| formula | space group | system | method | remark | result | experiment |
|---|---|---|---|---|---|---|
| brannerite-type ZnV2O6 | - | Mo incorporated on the vanadium sublattice | HSE06 | further charges may be stable | E(+1/0) - E_VBM 2.85 eV; E_CBM - E(+1/0) 0.97 eV | - |
| bixbyite Y2O3 | - | H at an interstitial site | r2SCAN with HSE06 band edges | - | E(+1/−1) - E_VBM 3.38 eV; E_CBM - E(+1/−1) 2.28 eV | - |
| chalcopyrite Ga2AsP | - | As vacancy | DD-RSH-CAM | further charges may be stable | E(+3/+1) - E_VBM 0.10 eV; E_CBM - E(+3/+1) 2.03 eV; E(+1/−1) - E_VBM 1.06 eV; E_CBM - E(+1/−1) 1.07 eV; E(−1/−2) - E_VBM 1.87 eV; E_CBM - E(−1/−2) 0.26 eV | - |
| LiCuCO3 | P21/c, no. 14 | Cl incorporated on the O sublattice, crystallographic site 4e, x/a = 0.14, y/b = -0.0, z/c = 0.32 | r2SCAN with HSE06 band edges | - | E(+1/0) - E_VBM 0.90 eV; E_CBM - E(+1/0) 2.66 eV; E(0/−1) - E_VBM 1.06 eV; E_CBM - E(0/−1) 2.50 eV | - |
| In2(CN2)3 | R-3c, no. 167 | interstitial In | DD-RSH-CAM | - | E(+3/+1) - E_VBM 2.44 eV; E_CBM - E(+3/+1) 2.25 eV | - |
| cation-ordered wurtzite Zn3WN4 | - | interstitial W | r2SCAN with HSE06 band edges | - | E(+4/+3) - E_VBM 1.57 eV; E_CBM - E(+4/+3) 2.28 eV | - |
| hafnon (HfSiO4) | - | complex of La incorporated on the Hf sublattice and B incorporated on the Si sublattice | PBE0 | the host may rearrange around B_Si–La_Hf(+1) | E(+1/0) - E_VBM 0.60 eV | - |
| sphalerite-type CdTe | - | N incorporated on the Te sublattice | r2SCAN+rVV10 with HSE06 band edges | - | E(0/−1) - E_VBM 0.07 eV; E_CBM - E(0/−1) 1.50 eV | CdTe (F-43m): defect level above the valence band = 56 meV (for N, shallow acceptor, Te site) |
| amorphous tin-oxygen (33.3 at.% Sn and 66.7 at.% O) | - | O vacancy, mean across sites | HSE06 | this method failed its lab check; a learned potential made the glass; only 1 of 6 sites gave a value | E(−1/−2) - E_VBM 2.99 eV; E_CBM - E(−1/−2) -0.69 eV | - |
| InGaZnO4 | P2/m, no. 10 | complex of a Zn antisite on the Ga site and Si incorporated on the Ga sublattice, ordered alloy structure | HSE06 | - | E(+1/0) - E_VBM 0.30 eV; E_CBM - E(+1/0) 2.69 eV | - |
| α-Al2O3 | R-3c, no. 167 | complex of F incorporated on the O sublattice and Cl incorporated on the O sublattice | PBE0 | - | E(+2/0) - E_VBM 7.19 eV; E(0/−2) - E_VBM 7.97 eV | - |
| BaTe | P63/mmc, no. 194 | O incorporated on the Te sublattice | r2SCAN+rVV10 with HSE06 band edges | - | E(+2/0) - E_VBM 0.17 eV; E_CBM - E(+2/0) 1.83 eV | - |